DFT results

* γ′-Ni3Al [Pm-3m], (110) surface, ending in 2 Ni over NiAl: DFT-r2SCAN vacuum work function 4.32 eV
* Pt8Te [I4/mmm], (001) surface, 4.0 Å film: DFT-HSE06 vacuum work function 5.37 eV
* MgRuGa, (100) film, about 10 Å thick (on the ordered crystal's own axes): DFT-r2SCAN vacuum work function 4.26 eV
* NiSn (110) [C2/m], no spin: DFT-r2SCAN vacuum work function 4.54 eV
* Nb2Mn3Ni (10-11) [P6_3/mmc], terminated by 2 Mn over Ni: DFT-r2SCAN vacuum work function 4.19 eV
* BaScAu (100) [P4/nmm], 7.2 Å film: BEEF-vdW vacuum work function 2.81 eV
* Gd5Ru2 (001) [C2/c], terminated by GdRu over Gd: DFT-r2SCAN vacuum work function 3.25 eV
* La3Sn7 (001) [Cmmm], terminated by La3Sn2 over 5 Sn: DFT-r2SCAN vacuum work function 3.04 eV
* Li4RhH4 (001) [I4/m]: DFT-r2SCAN vacuum work function 3.01 eV
* Ir2Zn2B (010) [Cmcm], terminated by 2 Zn over Zn: DFT-r2SCAN vacuum work function 3.74 eV
* Ti2Co (100) [Fd-3m], terminated by 4 Ti over Ti: DFT-r2SCAN vacuum work function 3.57 eV
* CdSiAs2 (100) [P-4m2], terminated by CdAs over SiAs: DFT-r2SCAN vacuum work function 4.79 eV
* Sc4GaGeC2 (11-20) [P-6m2], 8.2 Å film: r²SCAN+SOC vacuum work function 2.93 eV
* Sc5GeSe5 [C2/m], (001) surface: r²SCAN+rVV10 vacuum work function 4.35 eV
* Ni2Ir (011) [Immm]: DFT-r2SCAN vacuum work function 4.89 eV
* Mo2Al (10-11) [P-3m1], 11.0 Å film: HSE12s vacuum work function 3.85 eV